First-principles data

[r2SCAN+rVV10] monoclinic BaGeLi2Se3Te (Cm, no. 8): effective mass of electrons = 0.39 mₑ
[r2SCAN meta-GGA] MgBeZnTe3 (P3m1): effective mass of electrons = 0.17 mₑ
[r2SCAN meta-GGA] LiN3·H2O (P63/mcm): effective mass of electrons = 1.10 mₑ
[r2SCAN meta-GGA] rhombohedral AuO2Rh (R-3m, no. 166), applied [1-100]–[0001] shear of +3.6% (remark: doubtful): effective mass of electrons = 0.53 mₑ
[r2SCAN meta-GGA] orthorhombic Pt3Rb2S6U (Fmmm, no. 69): effective mass of electrons = 2.00 mₑ
[DFT-LDA] ZnMoO4 (I41/a): effective mass of electrons = 0.98 mₑ
[WC] tetragonal CdP2Rb2Sr (P-4m2, no. 115): effective mass of electrons = 0.14 mₑ
[r2SCAN meta-GGA] orthorhombic NpO6RbSb (Imma, no. 74): effective mass of electrons = 1.00 mₑ
[r2SCAN+rVV10] robinsonite (Pb4S13Sb6): effective mass of electrons = 0.43 mₑ
[r2SCAN+U] rhombohedral FeGd2LiO6 (R-3, no. 148): effective mass of electrons = 4.30 mₑ
[HLE16] monoclinic Br2GaI (C2/m, no. 12), under an applied pressure of 4 GPa (remark: doubtful): effective mass of electrons = 3.20 mₑ
[r2SCAN+U] Ag2Ni2TeO6 (C2/m): effective mass of electrons = 0.32 mₑ